{"formula": "SrCaMnGaO5", "sg": "C2", "xc": "r2SCAN+U", "vib. entropy (50 K) [J/(mol K)]": 9.9, "vib. entropy (100 K) [J/(mol K)]": 45.0, "vib. entropy (200 K) [J/(mol K)]": 123.3, "vib. entropy (298 K) [J/(mol K)]": 189.0, "vib. entropy (600 K) [J/(mol K)]": 326.7, "vib. entropy (1000 K) [J/(mol K)]": 436.5}
{"formula": "cubic Ho6Zn23", "sg": "Fm-3m", "xc": "DFT (r2SCAN)", "vib. entropy (50 K) [J/(mol K)]": 128, "vib. entropy (100 K) [J/(mol K)]": 415, "vib. entropy (200 K) [J/(mol K)]": 838, "vib. entropy (298 K) [J/(mol K)]": 1111, "vib. entropy (600 K) [J/(mol K)]": 1607, "vib. entropy (1000 K) [J/(mol K)]": 1975}
{"formula": "RbOH", "sg": "Cmc21", "xc": "DFT (r2SCAN)", "vib. entropy (50 K) [J/(mol K)]": 12.9, "vib. entropy (100 K) [J/(mol K)]": 33.6, "vib. entropy (200 K) [J/(mol K)]": 63.3, "vib. entropy (298 K) [J/(mol K)]": 83.4, "vib. entropy (600 K) [J/(mol K)]": 123.6, "vib. entropy (1000 K) [J/(mol K)]": 156.3}
{"formula": "rhombohedral K3Tl5Br8", "sg": "R-3m", "xc": "r2SCAN+rVV10", "vib. entropy (50 K) [J/(mol K)]": 245, "vib. entropy (100 K) [J/(mol K)]": 470, "vib. entropy (200 K) [J/(mol K)]": 733, "vib. entropy (298 K) [J/(mol K)]": 890, "vib. entropy (600 K) [J/(mol K)]": 1166, "vib. entropy (1000 K) [J/(mol K)]": 1370}
{"formula": "monoclinic NiGa2GeO6", "sg": "C2/c", "xc": "r2SCAN+U", "vib. entropy (50 K) [J/(mol K)]": 6, "vib. entropy (100 K) [J/(mol K)]": 32, "vib. entropy (200 K) [J/(mol K)]": 100, "vib. entropy (298 K) [J/(mol K)]": 164, "vib. entropy (600 K) [J/(mol K)]": 309, "vib. entropy (1000 K) [J/(mol K)]": 429}
{"formula": "orthorhombic TbNiGa2", "sg": "Cmcm", "xc": "DFT (r2SCAN)", "vib. entropy (50 K) [J/(mol K)]": 15.2, "vib. entropy (100 K) [J/(mol K)]": 50.4, "vib. entropy (200 K) [J/(mol K)]": 106.4, "vib. entropy (298 K) [J/(mol K)]": 143.6, "vib. entropy (600 K) [J/(mol K)]": 211.6, "vib. entropy (1000 K) [J/(mol K)]": 262.0}
{"formula": "cubic LiEu2(CN2)Br3", "sg": "Fd-3m", "xc": "DFT (r2SCAN)", "vib. entropy (50 K) [J/(mol K)]": 54.9, "vib. entropy (100 K) [J/(mol K)]": 132.3, "vib. entropy (200 K) [J/(mol K)]": 241.2, "vib. entropy (298 K) [J/(mol K)]": 315.0, "vib. entropy (600 K) [J/(mol K)]": 454.5, "vib. entropy (1000 K) [J/(mol K)]": 562.5}
{"formula": "YTiSi2O7", "sg": "C2", "xc": "r2SCAN+U", "vib. entropy (50 K) [J/(mol K)]": 8, "vib. entropy (100 K) [J/(mol K)]": 35, "vib. entropy (200 K) [J/(mol K)]": 106, "vib. entropy (298 K) [J/(mol K)]": 169, "vib. entropy (600 K) [J/(mol K)]": 320, "vib. entropy (1000 K) [J/(mol K)]": 449}
{"formula": "hexagonal Na3Ba2B6O12F", "sg": "P6_3/m", "xc": "DFT (r2SCAN)", "vib. entropy (50 K) [J/(mol K)]": 41, "vib. entropy (100 K) [J/(mol K)]": 134, "vib. entropy (200 K) [J/(mol K)]": 310, "vib. entropy (298 K) [J/(mol K)]": 451, "vib. entropy (600 K) [J/(mol K)]": 763, "vib. entropy (1000 K) [J/(mol K)]": 1034}
{"formula": "orthorhombic NdPS", "sg": "Pnma", "xc": "DFT (r2SCAN)", "vib. entropy (50 K) [J/(mol K)]": 7.2, "vib. entropy (100 K) [J/(mol K)]": 25.8, "vib. entropy (200 K) [J/(mol K)]": 61.5, "vib. entropy (298 K) [J/(mol K)]": 87.3, "vib. entropy (600 K) [J/(mol K)]": 136.8, "vib. entropy (1000 K) [J/(mol K)]": 174.6}
{"formula": "monoclinic YBiSe3", "sg": "P2_1/m", "xc": "r2SCAN+rVV10", "vib. entropy (50 K) [J/(mol K)]": 35.5, "vib. entropy (100 K) [J/(mol K)]": 89.0, "vib. entropy (200 K) [J/(mol K)]": 163.5, "vib. entropy (298 K) [J/(mol K)]": 211.0, "vib. entropy (600 K) [J/(mol K)]": 296.5, "vib. entropy (1000 K) [J/(mol K)]": 360.0}
{"formula": "tetragonal TlCl2", "sg": "I4_1/a", "xc": "r2SCAN+rVV10", "vib. entropy (50 K) [J/(mol K)]": 37.2, "vib. entropy (100 K) [J/(mol K)]": 71.7, "vib. entropy (200 K) [J/(mol K)]": 116.1, "vib. entropy (298 K) [J/(mol K)]": 144.3, "vib. entropy (600 K) [J/(mol K)]": 195.6, "vib. entropy (1000 K) [J/(mol K)]": 233.7}
{"formula": "WMoTe3Se", "sg": "P3m1", "xc": "r2SCAN+rVV10", "vib. entropy (50 K) [J/(mol K)]": 22.8, "vib. entropy (100 K) [J/(mol K)]": 71.4, "vib. entropy (200 K) [J/(mol K)]": 152.4, "vib. entropy (298 K) [J/(mol K)]": 207.0, "vib. entropy (600 K) [J/(mol K)]": 308.4, "vib. entropy (1000 K) [J/(mol K)]": 384.0}
{"formula": "monoclinic C8H10Br2MnN4O2", "sg": "C2/c", "xc": "r2SCAN+rVV10", "vib. entropy (50 K) [J/(mol K)]": 51, "vib. entropy (100 K) [J/(mol K)]": 135, "vib. entropy (200 K) [J/(mol K)]": 273, "vib. entropy (298 K) [J/(mol K)]": 383, "vib. entropy (600 K) [J/(mol K)]": 651, "vib. entropy (1000 K) [J/(mol K)]": 904}
{"formula": "rhombohedral Ag2MnTeO6", "sg": "R3", "xc": "r2SCAN+U", "vib. entropy (50 K) [J/(mol K)]": 29, "vib. entropy (100 K) [J/(mol K)]": 75, "vib. entropy (200 K) [J/(mol K)]": 159, "vib. entropy (298 K) [J/(mol K)]": 228, "vib. entropy (600 K) [J/(mol K)]": 378, "vib. entropy (1000 K) [J/(mol K)]": 500}
{"formula": "MnGa2O4", "sg": "I-4", "xc": "r2SCAN+U", "vib. entropy (50 K) [J/(mol K)]": 11.2, "vib. entropy (100 K) [J/(mol K)]": 38.5, "vib. entropy (200 K) [J/(mol K)]": 93.8, "vib. entropy (298 K) [J/(mol K)]": 141.4, "vib. entropy (600 K) [J/(mol K)]": 245.0, "vib. entropy (1000 K) [J/(mol K)]": 329.7}
{"formula": "cubic Mg4Ir7As6", "sg": "Im-3m", "xc": "DFT (r2SCAN)", "vib. entropy (50 K) [J/(mol K)]": 63, "vib. entropy (100 K) [J/(mol K)]": 197, "vib. entropy (200 K) [J/(mol K)]": 423, "vib. entropy (298 K) [J/(mol K)]": 578, "vib. entropy (600 K) [J/(mol K)]": 864, "vib. entropy (1000 K) [J/(mol K)]": 1080}
{"formula": "rhombohedral BaNi4O8", "sg": "R-3m", "xc": "r2SCAN+U", "vib. entropy (50 K) [J/(mol K)]": 17, "vib. entropy (100 K) [J/(mol K)]": 51, "vib. entropy (200 K) [J/(mol K)]": 130, "vib. entropy (298 K) [J/(mol K)]": 209, "vib. entropy (600 K) [J/(mol K)]": 396, "vib. entropy (1000 K) [J/(mol K)]": 552}
{"formula": "monoclinic BaNp(PO4)2", "sg": "C2/c", "xc": "DFT (r2SCAN)", "vib. entropy (50 K) [J/(mol K)]": 24, "vib. entropy (100 K) [J/(mol K)]": 72, "vib. entropy (200 K) [J/(mol K)]": 161, "vib. entropy (298 K) [J/(mol K)]": 234, "vib. entropy (600 K) [J/(mol K)]": 398, "vib. entropy (1000 K) [J/(mol K)]": 539}
{"formula": "monoclinic BaCo3(P2O7)2", "sg": "P2_1/c", "xc": "r2SCAN+U", "vib. entropy (50 K) [J/(mol K)]": 26, "vib. entropy (100 K) [J/(mol K)]": 97, "vib. entropy (200 K) [J/(mol K)]": 249, "vib. entropy (298 K) [J/(mol K)]": 378, "vib. entropy (600 K) [J/(mol K)]": 675, "vib. entropy (1000 K) [J/(mol K)]": 931}
{"formula": "monoclinic Na2BaCuV2O8", "sg": "C2/c", "xc": "DFT (r2SCAN)", "vib. entropy (50 K) [J/(mol K)]": 25, "vib. entropy (100 K) [J/(mol K)]": 91, "vib. entropy (200 K) [J/(mol K)]": 218, "vib. entropy (298 K) [J/(mol K)]": 318, "vib. entropy (600 K) [J/(mol K)]": 528, "vib. entropy (1000 K) [J/(mol K)]": 697}
{"formula": "Sn3O4", "sg": "P42/mbc", "xc": "DFT (r2SCAN)", "vib. entropy (50 K) [J/(mol K)]": 18.9, "vib. entropy (100 K) [J/(mol K)]": 54.6, "vib. entropy (200 K) [J/(mol K)]": 119.7, "vib. entropy (298 K) [J/(mol K)]": 172.2, "vib. entropy (600 K) [J/(mol K)]": 280.7, "vib. entropy (1000 K) [J/(mol K)]": 366.8}
{"formula": "tetragonal Na6CeO5", "sg": "I4mm", "xc": "DFT (r2SCAN)", "vib. entropy (50 K) [J/(mol K)]": 18, "vib. entropy (100 K) [J/(mol K)]": 79, "vib. entropy (200 K) [J/(mol K)]": 205, "vib. entropy (298 K) [J/(mol K)]": 304, "vib. entropy (600 K) [J/(mol K)]": 498, "vib. entropy (1000 K) [J/(mol K)]": 647}
{"formula": "monoclinic NaMo2(PO4)3", "sg": "C2", "xc": "r2SCAN+U", "vib. entropy (50 K) [J/(mol K)]": 22, "vib. entropy (100 K) [J/(mol K)]": 81, "vib. entropy (200 K) [J/(mol K)]": 205, "vib. entropy (298 K) [J/(mol K)]": 311, "vib. entropy (600 K) [J/(mol K)]": 554, "vib. entropy (1000 K) [J/(mol K)]": 763}
{"formula": "Na2Ca3B5O8(SO4)2(OH)2Cl", "sg": "C2/c", "xc": "DFT (r2SCAN)", "vib. entropy (50 K) [J/(mol K)]": 36, "vib. entropy (100 K) [J/(mol K)]": 139, "vib. entropy (200 K) [J/(mol K)]": 343, "vib. entropy (298 K) [J/(mol K)]": 518, "vib. entropy (600 K) [J/(mol K)]": 927, "vib. entropy (1000 K) [J/(mol K)]": 1297}
{"formula": "monoclinic molybdenum ferrite (Fe2MoO4)", "sg": "C2/m", "xc": "r2SCAN+U", "vib. entropy (50 K) [J/(mol K)]": 5.6, "vib. entropy (100 K) [J/(mol K)]": 27.3, "vib. entropy (200 K) [J/(mol K)]": 81.9, "vib. entropy (298 K) [J/(mol K)]": 130.9, "vib. entropy (600 K) [J/(mol K)]": 237.3, "vib. entropy (1000 K) [J/(mol K)]": 322.7}
{"formula": "trigonal YAgP2S6", "sg": "P-31c", "xc": "r2SCAN+rVV10", "vib. entropy (50 K) [J/(mol K)]": 50, "vib. entropy (100 K) [J/(mol K)]": 116, "vib. entropy (200 K) [J/(mol K)]": 225, "vib. entropy (298 K) [J/(mol K)]": 305, "vib. entropy (600 K) [J/(mol K)]": 465, "vib. entropy (1000 K) [J/(mol K)]": 589}
{"formula": "monoclinic Ca2PtAlO6", "sg": "P2_1/c", "xc": "DFT (r2SCAN)", "vib. entropy (50 K) [J/(mol K)]": 7, "vib. entropy (100 K) [J/(mol K)]": 34, "vib. entropy (200 K) [J/(mol K)]": 109, "vib. entropy (298 K) [J/(mol K)]": 177, "vib. entropy (600 K) [J/(mol K)]": 327, "vib. entropy (1000 K) [J/(mol K)]": 448}
{"formula": "tetragonal MnGe2O6", "sg": "P4_2/mnm", "xc": "r2SCAN+U", "vib. entropy (50 K) [J/(mol K)]": 2.7, "vib. entropy (100 K) [J/(mol K)]": 17.1, "vib. entropy (200 K) [J/(mol K)]": 67.5, "vib. entropy (298 K) [J/(mol K)]": 119.7, "vib. entropy (600 K) [J/(mol K)]": 245.7, "vib. entropy (1000 K) [J/(mol K)]": 352.8}
{"formula": "hexagonal SrZrSi3O9", "sg": "P-6c2", "xc": "DFT (r2SCAN)", "vib. entropy (50 K) [J/(mol K)]": 17, "vib. entropy (100 K) [J/(mol K)]": 59, "vib. entropy (200 K) [J/(mol K)]": 153, "vib. entropy (298 K) [J/(mol K)]": 234, "vib. entropy (600 K) [J/(mol K)]": 423, "vib. entropy (1000 K) [J/(mol K)]": 585}
{"formula": "cesium silver indium chloride double perovskite (Cs2AgInCl6)", "sg": "Fm-3m", "xc": "r2SCAN+rVV10", "vib. entropy (50 K) [J/(mol K)]": 87, "vib. entropy (100 K) [J/(mol K)]": 199, "vib. entropy (200 K) [J/(mol K)]": 348, "vib. entropy (298 K) [J/(mol K)]": 442, "vib. entropy (600 K) [J/(mol K)]": 613, "vib. entropy (1000 K) [J/(mol K)]": 740}
{"formula": "Ba4Te3S", "sg": "Pmmm", "xc": "r2SCAN+rVV10", "vib. entropy (50 K) [J/(mol K)]": 76.0, "vib. entropy (100 K) [J/(mol K)]": 178.4, "vib. entropy (200 K) [J/(mol K)]": 305.6, "vib. entropy (298 K) [J/(mol K)]": 383.2, "vib. entropy (600 K) [J/(mol K)]": 520.8, "vib. entropy (1000 K) [J/(mol K)]": 622.4}